Computed values

Q: What does DFT-HSE06 give for the Mg 2p3/2 core level of Mg2ZnO3 (P-3m1)?
A: The electron binding energy with the valence band edge Ev taken as zero is 47.00 eV.

Task: estimate the DFT-r2SCAN result for the Al 2p core level of ZnAlAsS (R3m) (reference: aluminium, in space group 225).
Answer: electron binding energy with the valence band edge Ev taken as zero 72.69 eV, binding energy shift ΔEB -0.01 eV, initial-state CLS -0.82 eV and final-state screening contribution to the chemical shift 0.82 eV

Q: What does DFT-r2SCAN give for the XPS O 1s signal of V3ZnO7 (P-1, #2) (reference: IrO2, in space group 136)?
A: The electron binding energy with the valence band edge Ev taken as zero is 529.55 eV, the binding energy shift ΔEB is -0.45 eV, the initial-state CLS is -1.20 eV and the final-state screening contribution to the chemical shift is 0.74 eV.

Q: What does DFT-HSE06 give for the XPS P 2p3/2 signal of luzonite-type In0.25Ga0.75P?
A: The electron binding energy with the valence band edge Ev taken as zero is 127.91 eV.